Simulation summary

orthorhombic Sc4CoGe8 in Pmm2, orthorhombic by r2SCAN -> bulk modulus 90 GPa
rhombohedral Ti3Ni4 in R-3, rhombohedral by r2SCAN -> elastic constant (C15) 14.9 GPa
rhombohedral BaCa in R-3m, rhombohedral by PBEsol -> volume 48.4 Å³/atom
triclinic Hf3ZrO8 in P-1, triclinic, vacancy on the O sublattice, 2i position, fractional coordinates 0.43, 0.35, 0.83 by r2SCAN with HSE06 band edges (remark: further charges may be stable) -> emission width at 300 K (hole capture at charge +1) 0.64 eV
tetragonal MgZnTe2 in P-4m2, tetragonal, -1.5% biaxial strain parallel to (001) by r2SCAN -> lowest optical phonon at the zone centre (negative if imaginary) 43.34 cm⁻¹, mean electronic relative permittivity 6.241, long-wavelength refractive index (mean over directions) 2.498, birefringence (extraordinary less ordinary index) -0.026
C22F14 in C2/m, at 4 GPa by HSE06+D3 (remark: doubtful: two programs disagree under rVV10) -> change in volume -15.73 %
cubic NbFe4Rh in F-43m, cubic, Mn substitutional on Nb, 1/4 substitution by PBEsol (remark: doubtful) -> density of states within about 0.4 eV of the Fermi level 1.076 states/eV per atom, spin polarisation near the Fermi level 0.15 %, net spin moment of the cell 24.71 μB, largest spin moment on one atom 2.978 μB
LaAg6In6 in Immm by r2SCAN -> electrons per atom (filled shells, In 5s) 1.2, band centre from the Fermi level (filled shells, In 5s) -5.61 eV, electrons per atom (filled shells, In 5p) 2.2, band centre from the Fermi level (filled shells, In 5p) -3.13 eV